compound & symmetry & system & functional & remark & ΔE relative to the Cm ordered structure (82% unlike pairs) [meV atom⁻¹] \\
\hline
NiAg2Cu2Ir2 & P1 & P1 order with 46% unlike pairs & HSE12s & doubtful: it includes the strain energy of another functional's geometry & -142.9 \\